{"formula": "Sc3RuGa3", "sg": "C2/m", "xc": "r²SCAN", "ε2 at 0.5 eV excluding the intraband (Drude) term": 65, "ε2 at 0.75 eV excluding the intraband (Drude) term": 42, "ε2 at 1 eV excluding the intraband (Drude) term": 34, "ε2 at 1.25 eV excluding the intraband (Drude) term": 28, "ε2 at 1.5 eV excluding the intraband (Drude) term": 22, "ε2 at 2 eV excluding the intraband (Drude) term": 16}
{"formula": "ScHf4S8", "sg": "R-3m", "xc": "r²SCAN", "ε2 at 0.5 eV excluding the intraband (Drude) term": 6.7, "ε2 at 0.75 eV excluding the intraband (Drude) term": 5.5, "ε2 at 1 eV excluding the intraband (Drude) term": 4.2, "ε2 at 1.25 eV excluding the intraband (Drude) term": 1.8, "ε2 at 1.5 eV excluding the intraband (Drude) term": 3.8, "ε2 at 2 eV excluding the intraband (Drude) term": 1.8}
{"formula": "vanadium digermanide", "sg": "I4/mmm", "xc": "r²SCAN", "ε2 at 0.5 eV excluding the intraband (Drude) term": 25, "ε2 at 0.75 eV excluding the intraband (Drude) term": 26, "ε2 at 1 eV excluding the intraband (Drude) term": 23, "ε2 at 1.25 eV excluding the intraband (Drude) term": 18, "ε2 at 1.5 eV excluding the intraband (Drude) term": 33, "ε2 at 2 eV excluding the intraband (Drude) term": 22}
{"formula": "AgAuZn2", "sg": "Cm", "xc": "r²SCAN", "ε2 at 0.5 eV excluding the intraband (Drude) term": 56, "ε2 at 0.75 eV excluding the intraband (Drude) term": 30, "ε2 at 1 eV excluding the intraband (Drude) term": 27, "ε2 at 1.25 eV excluding the intraband (Drude) term": 21, "ε2 at 1.5 eV excluding the intraband (Drude) term": 19, "ε2 at 2 eV excluding the intraband (Drude) term": 13}